First-principles data

Compound, Space group, System, Functional, Remark, Result
amorphous Si₀.₅₇Mg₀.₄₃O₁.₅₇, -, -, r2SCAN+rVV10, a learned potential made the glass, S_vib(300 K) 1.78 k_B per atom; phonon zero-point energy 93.4 meV atom⁻¹
Al₂Sn₂Y, Cmcm, -, r²SCAN, -, ΔE_hull 95 meV atom⁻¹; cohesive energy of the solid 3.85 eV per atom; N(E_F) 0.43 per eV per atom; γ_band 5.05 mJ/(mol K²); density 5.70 g cm⁻³; formation energy with SOC -0.289 eV per atom
Pd₃S₂, R32, "(101̄1) surface, 4.4 Å thick film", PBEsol+DMFT, -, γ_el 5.815 mJ/(mol K²)
PtSn₂Zr₆, P6̄2m, -, r²SCAN, -, ΔE_hull 0.0 meV atom⁻¹; cohesive energy of the solid 5.81 eV per atom; N(E_F) 0.78 per eV per atom; γ_band 16.47 mJ/(mol K²); density 8.16 g cm⁻³; formation energy with SOC -0.663 eV per atom
Sc6GeS3, P21/m, -, r²SCAN, -, ΔE_hull 57 meV atom⁻¹; cohesive energy of the solid 5.15 eV per atom; N(E_F) 0.68 per eV per atom; γ_band 16.0 mJ/(mol K²); density 3.67 g cm⁻³
Y2IrO6, P21/c, -, r²SCAN, -, "C_V,m at 50 K 29.7 J/(mol K); C_V,m at 100 K 73.8 J/(mol K); C_V,m at 200 K 137.7 J/(mol K); C_V,m at 298 K 172.8 J/(mol K); C_V,m at 600 K 208.8 J/(mol K); C_V,m at 1000 K 218.7 J/(mol K)"
BCaRh, P4/nmm, -, r2SCAN+rVV10, -, ΔE_hull 51 meV atom⁻¹; cohesive energy of the solid 5.29 eV per atom; N(E_F) 0.17 per eV per atom; γ_band 1.20 mJ/(mol K²); density 4.38 g cm⁻³
Cu3Nb(PO4)4, Pm, -, r²SCAN, -, ΔE_hull 79 meV atom⁻¹; cohesive energy of the solid 5.17 eV per atom; N(E_F) 0.07 per eV per atom; γ_band 4.1 mJ/(mol K²); density 3.94 g cm⁻³